Computed values

* t-Na3SbS4: DFT-HSE06 unit cell volume (Z = 2) 378.6 Å³
* Pb3Cd2Te5 (R-3m): DFT-PBEsol unit cell volume (hexagonal axes, 30 atoms) 922.0 Å³
* orthorhombic HgO: r²SCAN+D4 unit cell volume (Z = 4) 131.0 Å³
* TaVWRu (P4mm): PET-MAD-S 1.6 (machine-learned potential) unit cell volume (Z = 1) 60.69 Å³, volume per atom 15.17 Å³